Within DFT-LDA, CaRh2GaGe (I4mm) is found to have a formation energy per atom of -0.8 eV/atom.
Mg2CdSe3 (Cc) was studied in DFT-LDA (remark: doubtful: it includes the strain energy of another functional's geometry), where its formation energy per atom equals -1.0 eV/atom.
Within r2SCAN+rVV10, Ba2 S5 Sn1 Te1 (Cmc2_1, #36) is found to have a formation energy per atom of -1.3 eV/atom.
Within r²SCAN, Sr2Ru3O8 (C2/m) is found to have a formation energy per atom of -1.8 eV/atom.
Al4 Ba1 Pd2 Y1 (Amm2, #38) was studied in r²SCAN, where its formation energy per atom equals -0.6 eV/atom.
Within DFT-LDA, Al1 Pd3 (I4/mmm, #139) (remark: doubtful: it includes the strain energy of another functional's geometry) is found to have a formation energy per atom of -0.6 eV/atom.
Within TPSS, Ag2 Se3 Ti1 (Imm2, #44) (remark: doubtful: it includes the strain energy of another functional's geometry) is found to have a formation energy per atom of -0.5 eV/atom.
Co2 Ge1 Mo2 Si3 (P4mm, #99) was studied in vdW-DF-cx (remark: doubtful: it includes the strain energy of another functional's geometry), where its formation energy per atom equals -0.2 eV/atom.
Within PET-OMAD-S (machine-learned potential), Cu4 Ga1 Y1 (Cmmm, #65) is found to have a formation energy per atom of -0.3 eV/atom.
Within r2SCAN+rVV10, In5 Li1 Se8 (P-42m, #111) is found to have a formation energy per atom of -0.8 eV/atom.
Within r²SCAN, NiCu4Au2 (I4/mmm) is found to have a formation energy per atom of 0.1 eV/atom.
Within r²SCAN, Cu1 S3 Sn1 Y1 (Ama2, #40) (remark: doubtful: it includes the strain energy of another functional's geometry) is found to have a formation energy per atom of -1.2 eV/atom.